Calculated properties

When In8Te2Se3S3 [Cm, No. 8] is calculated with r2SCAN+D3(BJ), the volume is 30.1 A^3/atom. When C14H13N3O7 [P-1] is calculated with r2SCAN+rVV10, the me* is 22.00 mₑ. When SbNS [P2_1/c, No. 14] is calculated with r2SCAN+rVV10, the formation energy relative to the convex hull is 90 meV per atom, the cohesive energy per atom is 3.66 eV per atom, the crystallographic density Dx is 3.06 g/cm3 and the formation enthalpy with spin-orbit coupling is -0.100 eV per atom. When C10H7Br3N2O [P-1, No. 2] is calculated with r2SCAN+rVV10, the n(N 2p) per atom summed over filled states is 2.9, the VBM-referenced center of mass of the occupied N 2p partial DOS is -4.87 eV, the n(Br 4p) per atom summed over filled states is 5.1 and the VBM-referenced center of mass of the occupied Br 4p partial DOS is -1.88 eV. Experimentally, unstrained As2Te3 (C2/m) has a band gap of 1.0 eV (298 K). When α-arsenic tritelluride [C2/m, No. 12] ([001]–[010] shear strain: +4.5%) is calculated with HSE06+D3(BJ), the theoretical band gap is 0.64 eV. When Rh3Sn4 [R-3m, No. 166] is calculated with DFT-LDA, the theoretical band gap is 0.00 eV. When CaV2O5 [Pmmn, No. 59] is calculated with r²SCAN, the G is 48.9 GPa and the E is 122 GPa. We ran r²SCAN on CaGa7 [C2/m] and found that its free-carrier plasma energy without interband screening is 5.94 eV, its lowest of the three principal unscreened plasma energies is 5.08 eV, its lowest volume plasmon energy Ep is 13.13 eV, its plasmonic quality factor −ε1/ε2 at 633 nm is 0.41, its solar absorptivity of the opaque material is 26 % and its daylight transmittance of a 10 nm film is 9 %. When Na4SrPd [Cmcm, No. 63] is calculated with r²SCAN, the crystallographic density Dx is 2.31 g/cm3, the ΔE vs. competing phases is 18 meV per atom, the cohesive energy per atom is 1.88 eV per atom and the DOS at the Fermi level is 0.42 per eV per atom. When Ti2NbMo2 [R-3m] is calculated with r²SCAN, the L* is 80, the CIELAB red-green coordinate a* is 0.00, the CIELAB yellow-blue coordinate b* is 2 and the CIELAB chroma is 2. When the (1 1 0) surface plane of YFe4Al8 [I4/mmm, No. 139] (terminated by 2 Fe over 2 Al) is calculated with r²SCAN, the vacuum work function is 4.04 eV. We ran r²SCAN on KNbMoO6 [P3, No. 143] and found that its principal EFG component Vzz at the K site is -1.04 ×10²¹ V/m², its asymmetry parameter of the electric field gradient at K is 0.00, its magnitude of CQ(K) is 1.52 MHz, its highest-frequency K NQR line is 0.758 MHz, its principal EFG component Vzz at the Nb site is 7.13 ×10²¹ V/m² and its asymmetry parameter of the electric field gradient at Nb is 0.00.